First-principles data

Compound, Space group, System, Functional, Remark, Result, lab value
ordered In0.75Ga0.25As, "R3m, no. 160", -, r²SCAN, -, "lowest q = 0 optical phonon frequency ν_opt (minus sign if imaginary) 37.83 cm⁻¹; κl,avg (300 K) 15.92 W/m-K; lattice thermal conductivity κ⊥ (normal to c) at 300 K 16.21 W/m-K; mean κ_lat of the monoisotopic crystal at T = 300 K 15.98 W/m-K", "In0.75Ga0.25As (alloy, F-43m): thermal conductivity 8 W/(m K) (polycrystal, 300 K)"
Pnma SrRuO3(100) on P63/m Si3N4(10-10), -, -, r2SCAN+rVV10 with HSE06 band edges, this method failed a lab check: a barrier's change between two metals on one substrate, φBn 4.38 eV; φBp 1.41 eV, -
Ti4ZrN4, "I4/m, no. 87", (001)-plane biaxial strain: -4.5%, GGA-PBEsol, -, lowest q = 0 optical phonon frequency ν_opt (minus sign if imaginary) 211.0 cm⁻¹, -
Tb3Au3Ga8, "Immm, no. 71", -, r²SCAN, -, mean net atomic charge of Tb from Bader analysis 1.54 e; mean net atomic charge of Au from Bader analysis -0.88 e; mean net atomic charge of Ga from Bader analysis -0.25 e, -